{"compound": "Fe3Pt2Ni", "space_group": "No. 123", "method": "DFT (r2SCAN)", "volume of the unit cell (6 atoms) [Å³]": 78.45}
{"compound": "SrO", "space_group": "No. 221", "method": "rigid-ion Morse (force field)", "volume of the unit cell [Å³]": 29.76, "number of formula units Z": 1}
{"compound": "CsGdZnTe3", "space_group": "Cmcm", "method": "DFT (r2SCAN)", "volume of the unit cell [Å³]": 897.6, "number of atoms in the cell": 24}
{"compound": "Mg2Cd2SeTe3", "space_group": "No. 42", "method": "DFT (PBE)", "volume of the unit cell [Å³]": 1082, "number of formula units Z": 4}
{"compound": "SrTiPt", "space_group": "No. 129", "method": "MS0", "volume of the unit cell (Z = 2) [Å³]": 149.7}
{"compound": "Ge2Ga2Se5", "space_group": "No. 164", "method": "rev-vdW-DF2", "volume of the unit cell [Å³]": 199.2, "number of atoms in the cell": 9}
{"compound": "ZrSnB2", "space_group": "P3m1", "method": "DFT (r2SCAN)", "volume of the unit cell (16 atoms) [Å³]": 233.1, "volume per atom [Å³]": 14.57}
{"compound": "Cd4Zn4S3Te5", "space_group": "No. 156", "method": "Stillinger-Weber (force field)", "volume of the unit cell [Å³]": 436.2, "number of atoms in the cell": 16, "volume per atom [Å³]": 27.26}